Crystal	Symmetry	Case	Theory	Remark	Result	expt.
NiTiZr	Pnma	-	r2SCAN	-	C11 181 GPa; C12 118 GPa; C13 124 GPa; C22 168 GPa; C23 105 GPa; C33 179 GPa	-
Ga2PtRhTi2	P-6m2	-	r2SCAN	-	worst-axis resistivity scaling figure of merit ρ0 × λ 17.2 ×10⁻¹⁶ Ω m²	-
ZnCo2La2	C2/c	-	r2SCAN	-	magnetization M 0.00 μB/atom	-
Hg4Se3S	Pmn21	(230) surface	r²SCAN+rVV10	perhaps lowered by a distortion	specific surface energy 0.25 J/m²	-
GaN	-	manganese–magnesium complex (Mn_Ga–Mg_Ga)	HSE06	-	donor level (+/0) above Ev 0.85 eV; donor level (+/0) below Ec 2.34 eV; acceptor level (0/−) above Ev 1.32 eV; acceptor level (0/−) below Ec 1.88 eV; double acceptor level (−/2−) above Ev 2.27 eV; double acceptor level (−/2−) below Ec 0.93 eV	-
WO2	I4/m	-	r2SCAN	-	volumetric mass density 9.50 g/cm^3; energy above the convex hull of competing phases 107 meV/atom; cohesive energy 6.54 eV/atom	WO2 (P21/c): cohesive energy 6.71 eV per atom (heats of formation); WO2 (monoclinic, P21/c): density 10.8 g/cm³ (298 K)
ZrWN glass (atomic ratio Zr:W:N = 50:10:40)	-	-	r2SCAN	a learned potential made the glass; some cells are partly ordered	vibrational specific heat (harmonic, T = 500 K) 0.334 J g⁻¹ K⁻¹; vibrational specific heat (harmonic, T = 600 K) 0.341 J g⁻¹ K⁻¹	-
ZnCa12Sr3	P4/mmm	-	r2SCAN	-	visible light transmittance of a 10 nm film 64 %; hyperbolic bandwidth 0.00 eV; interband ε2 averaged over 800–2500 nm 22	-
CoCaSi4O10	Ccce	-	r²SCAN+U	-	principal EFG component Vzz at the Ca site 0.74 ×10²¹ V/m²; EFG asymmetry parameter η at the Ca site 0.22; magnitude of the Ca quadrupole coupling constant 0.729 MHz; highest zero-field quadrupole resonance frequency of the Ca nuclei 0.155 MHz; principal EFG component Vzz at the Co site 4.27 ×10²¹ V/m²; EFG asymmetry parameter η at the Co site 0.86	-
Zn6Mo	C2/m	-	r2SCAN	-	largest site-resolved magnetic moment 0.72 Bohr magnetons; magnetization 0.12 T; Fermi-level spin polarization magnitude 25 %; ferromagnetic stabilization energy relative to the lowest competing magnetic order 25 meV per magnetic atom	-
marcasite-type NiSe2	Pnnm	-	r2SCAN	-	electron band mass 1.10 m₀	-
Li3B7O12	P-1	-	r2SCAN	-	modulus of rigidity (G) 38.8 GPa; Young's modulus E 96.9 GPa; Poisson's ratio 0.25; volumetric mass density 2.32 g/cm^3; bulk modulus under hydrostatic loading 56.7 GPa; elastic anisotropy index Aᵁ 2.8	-
half-Heusler TiNiSn	F-43m	neutral Ti vacancy, Ti-rich	r2SCAN	-	E_f 4.17 eV	-
Be2Cm2GeO7	P-421m	-	r²SCAN shifted to the HSE06 gap	-	energy at which direct absorption first reaches 1 per micrometre 5.70 eV; computed absorption edge offset above Eg 0.48 eV; energy at which direct absorption first reaches 10 per micrometre 5.96 eV; direct contribution to the absorption coefficient at 589 nm 0.00 per μm; limiting efficiency of a 0.5-micrometre-thick solar cell based on the direct absorption spectrum 0.0 %	-
RhIrMnV	Pmmm	biaxially strained by +4.5% in the (001) plane, cell otherwise fixed	PBEsol+DMFT	-	maximum dynamically screened moment of a d shell in the paramagnetic state 2.601 Bohr magnetons; largest instantaneous d-electron local moment 3.099 Bohr magnetons	-
AlGaInSb3	Imm2	-	r²SCAN+rVV10	-	convex hull distance ΔE_hull 13 meV/atom; cohesive energy 3.17 eV/atom; volumetric mass density 5.21 g/cm^3; SOC-corrected formation energy -0.202 eV/atom	-
thortveitite-type Sc2Ge2O7	-	+1.5% biaxial strain parallel to (100)	r2SCAN	-	lowest zone-centre optic mode frequency (negative when imaginary) -25.76 cm^-1; ⟨ε∞⟩ 3.576; long-wavelength index of refraction (isotropic average) 1.891	unstrained Sc2Ge2O7 (C2/m): refractive index 1.847
CuPb2Cl6	P21/c	-	r²SCAN+U+rVV10	-	magnetic moment at the Cu site 0.59 Bohr magnetons	-
Au5Ca6	Immm	-	r2SCAN	metallic, and in good metals electrons carry most of the heat	ratio of bulk modulus to shear modulus 2.57; vl 3.12 km/s; shear wave velocity 1.58 km/s; average sound velocity 1.77 km/s; Debye temperature θD 179 K; amorphous limit of the lattice thermal conductivity 0.40 W/m·K	-
GdNaS2	R-3m	-	r2SCAN	-	nearest-neighbour bond length d(Gd–S) 2.78 Å; nearest-neighbour bond length d(Na–S) 2.93 Å	-
VTi2MgO6	R3	-	r²SCAN+U	-	spacing between the uppermost valence band and the next one of like spin 0.10 eV	-
AgSc3O	I4/mcm	-	r2SCAN	-	average Bader volume per Sc atom 12.2 Å³; average Bader volume per Ag atom 35.6 Å³; average Bader volume per O atom 12.3 Å³	-
Pd9ScCa2	P4/mmm	-	r2SCAN	-	CIE 1976 lightness 77; a* 2; b* value -2; C* 3	-
YCl3	C2/m	-	r²SCAN+rVV10	-	average on-site force constant of Y 170 N/m; average on-site force constant of Cl 72 N/m	-